Calculated properties

MgIrO₄ (P2/c), double counting: following, bands: r2scan, kelvin: 600, wavelength: 633 by r2SCAN+DMFT at 600 K with a U on the anions, paramagnetic (remark: as a metal, which may be false) → lowest plasmon energy (DMFT, best-conducting or mean polarization) 1.54 eV